We ran DFT-HSE06 on Ti$_5$W$_4$Ir (space group #123) and found that its cell volume (Z = 1) is 155.4 Å³ and its volume per atom is 15.54 Å³.

When Rb2MnI6 (space group Fm-3m) is calculated with r²SCAN+rVV10, the unit cell volume is 1388 Å³ and the number of atoms in the cell is 36.

When Sm$_4$EuNi$_3$C (space group #63) is calculated with DFT-r2SCAN, the volume of the unit cell (36 atoms) is 806.0 Å³.

We ran r²SCAN+rVV10 on YMg$_3$As$_3$ (space group #160) and found that its conventional cell volume (hexagonal axes, 21 atoms) is 499.4 Å³ and its volume per atom is 23.78 Å³.

We ran DFT-PBEsol on Sr$_2$La$_6$LiMg$_3$ (space group #107) and found that its unit cell volume (Z = 2) is 814.1 Å³.

When Mn$_3$Ni (space group #187) is calculated with MEAM (force field), the unit-cell volume (Z = 1) is 48.40 Å³ and the volume per atom is 12.10 Å³.

We ran r²SCAN+rVV10 on D8m Mo$_5$Si$_3$ and found that its unit-cell volume (32 atoms) is 452.5 Å³.

We ran DFT-r2SCAN on LiMg$_2$Mn$_5$Ge$_4$ (space group #99) and found that its volume of the unit cell is 203.4 Å³ and its number of atoms in the cell is 12.

When RuIrCuAl (space group #99) is calculated with DFT-PBE, the volume of the conventional unit cell is 53.76 Å³, the number of atoms in the cell is 4 and the volume per atom is 13.44 Å³.

We ran rev-vdW-DF2 on MnGeO$_2$ (space group #12) and found that its unit cell volume is 195.2 Å³ and its number of atoms in the cell is 16.

When Zn2KPo2 (space group I4/mmm) is calculated with DFT-r2SCAN, the unit cell volume (Z = 2) is 296.3 Å³ and the volume per atom is 29.63 Å³.

When L12 Ni$_3$Mn (space group #221) is calculated with revPBE, the cell volume V is 46.54 Å³ and the number of atoms in the cell is 4.

When LaSc2RhZn2 (space group I4mm) is calculated with HISS+SOC, the unit cell volume (Z = 4) is 496.2 Å³.

We ran DFT-r2SCAN on TaMn$_2$ Laves phase and found that its unit cell volume is 171.0 Å³, its number of atoms in the cell is 12 and its volume per atom is 14.25 Å³.

When TiAl3-type Pd3In (space group I4/mmm) is calculated with DFT (LDA), the conventional cell volume is 122.1 Å³ and the number of formula units Z is 2.

We ran DFT-r2SCAN on YCo$_4$B (space group #191) and found that its unit-cell volume (Z = 2) is 147.8 Å³.